First-principles data

- Pt12AgSn3 [P4/mmm]: r²SCAN distance between the nearest platinum and tin atoms 2.78 Å, distance between nearest platinum atoms 2.82 Å, distance between the nearest platinum and silver atoms 2.83 Å
- BaNiPuO6 [P21/c]: r2SCAN+U distance between the nearest nickel and oxygen atoms 1.88 Å, distance between the nearest plutonium and oxygen atoms 1.94 Å, distance between the nearest barium and oxygen atoms 2.64 Å
- NaCuCd2F8 [Cmmm]: r²SCAN distance between the nearest copper and fluorine atoms 1.89 Å, distance between the nearest sodium and fluorine atoms 2.13 Å, distance between the nearest cadmium and fluorine atoms 2.18 Å
- LaAu4Ge [Cmcm]: r²SCAN distance between the nearest gold and germanium atoms 2.57 Å, distance between nearest gold atoms 2.74 Å, distance between the nearest lanthanum and gold atoms 3.03 Å
- Y3ReO8 [P21/c]: r²SCAN distance between the nearest rhenium and oxygen atoms 1.79 Å, distance between the nearest yttrium and oxygen atoms 2.18 Å
- FeGeOSe [Pca21]: r²SCAN distance between the nearest germanium and oxygen atoms 1.89 Å, distance between the nearest iron and oxygen atoms 1.94 Å, distance between the nearest iron and selenium atoms 2.49 Å
- TbBr2Cl [C2/m]: r2SCAN+rVV10 distance between the nearest terbium and chlorine atoms 2.65 Å, distance between the nearest terbium and bromine atoms 2.80 Å
- Tl8Br3Cl4 [C2/m]: r2SCAN+rVV10 distance between the nearest thallium and chlorine atoms 3.14 Å, distance between the nearest thallium and bromine atoms 3.20 Å
- MgMnCo2C [P4/mmm]: r²SCAN distance between the nearest cobalt and carbon atoms 1.93 Å, distance between the nearest manganese and carbon atoms 1.96 Å, distance between the nearest magnesium and manganese atoms 2.73 Å
- Mg3Pt2Ag [Cmmm]: r²SCAN distance between the nearest magnesium and platinum atoms 2.68 Å, distance between the nearest magnesium and silver atoms 2.76 Å
- NaFe2Mo3O12 [P-1]: r2SCAN+U distance between the nearest molybdenum and oxygen atoms 1.72 Å, distance between the nearest iron and oxygen atoms 1.95 Å, distance between the nearest sodium and oxygen atoms 2.33 Å
- K2Cd2SnTe4 [C2/m]: r2SCAN+rVV10 distance between the nearest cadmium and tellurium atoms 2.75 Å, distance between the nearest tin and tellurium atoms 3.20 Å, distance between the nearest potassium and tellurium atoms 3.60 Å
- La4MnSi3O13 [P63]: r2SCAN+U distance between the nearest silicon and oxygen atoms 1.62 Å, distance between the nearest manganese and oxygen atoms 2.24 Å, distance between the nearest lanthanum and oxygen atoms 2.32 Å
- Y6GaBi2 [P-62m]: r2SCAN+rVV10 distance between the nearest yttrium and gallium atoms 2.95 Å, distance between the nearest yttrium and bismuth atoms 3.20 Å
- InSnBr4Cl [C2/m]: r2SCAN+rVV10 distance between the nearest indium and bromine atoms 2.50 Å, distance between the nearest tin and chlorine atoms 2.59 Å
- K2CeSc2Se6 [C2/m]: r2SCAN+rVV10 distance between the nearest scandium and selenium atoms 2.73 Å, distance between the nearest cerium and selenium atoms 2.84 Å, distance between the nearest potassium and selenium atoms 3.24 Å